Calculated properties

* tetragonal CrAgAl$_2$ in P4/mmm, No. 123: DFT (r2SCAN) volume of the unit cell (80 atoms) 1195 Å³
* rhombohedral Y$_2$ScInN$_4$ in R3m, No. 160: PET-OMAD-S (machine-learned potential) unit cell volume (hexagonal axes) 312.9 Å³, number of formula units Z 3